{"compound": "Ag2GaAlO4", "space_group": "P-3m1", "system": "Ag 3d core level, reference: silver, in space group 225", "method": "r2SCAN meta-GGA", "core-level-to-VBM binding energy difference [eV]": 367.57, "XPS binding energy shift [eV]": -0.73, "initial-state shift [eV]": -1.49, "final-state relaxation component of ΔBE [eV]": 0.76}
{"compound": "β-aluminum fluoride", "system": "XPS Al 2p signal, reference: aluminium, in space group 225", "method": "r2SCAN meta-GGA", "core-level-to-VBM binding energy difference [eV]": 72.13, "XPS binding energy shift [eV]": -0.57, "initial-state shift [eV]": -4.34, "final-state relaxation component of ΔBE [eV]": 3.77}
{"compound": "ordered In0.125Ga0.875As", "space_group": "F-43m", "system": "XPS In 3d5/2 signal", "method": "HSE06 hybrid DFT", "core-level-to-VBM binding energy difference [eV]": 441.16}
{"compound": "perovskite scandium chromite", "system": "XPS O 1s signal, reference: IrO2, in space group 136", "method": "r2SCAN meta-GGA", "core-level-to-VBM binding energy difference [eV]": 529.32, "XPS binding energy shift [eV]": -0.68, "initial-state shift [eV]": -2.01, "final-state relaxation component of ΔBE [eV]": 1.33}
{"compound": "thallium metaborate (TlBO2)", "space_group": "P4_1", "system": "XPS B 1s signal", "method": "HSE06 hybrid DFT", "core-level-to-VBM binding energy difference [eV]": 188.90}
{"compound": "thortveitite-type zinc pyrovanadate", "system": "XPS O 1s signal", "method": "HSE06 hybrid DFT", "core-level-to-VBM binding energy difference [eV]": 526.78}
{"compound": "ordered Ga0.25Al0.75P", "space_group": "P-43m", "system": "XPS Al 2p3/2 signal", "method": "HSE06 hybrid DFT", "core-level-to-VBM binding energy difference [eV]": 72.35}
{"compound": "ordered In0.5Al0.5N", "space_group": "Pmc2_1", "system": "XPS In 3d5/2 signal", "method": "HSE06 hybrid DFT", "core-level-to-VBM binding energy difference [eV]": 439.98}
{"compound": "SrV3O7", "space_group": "Pnma", "system": "XPS Sr 3d signal, reference: strontium, in space group 225", "method": "r2SCAN meta-GGA", "core-level-to-VBM binding energy difference [eV]": 133.26, "XPS binding energy shift [eV]": -0.94, "initial-state shift [eV]": -2.80, "final-state relaxation component of ΔBE [eV]": 1.86}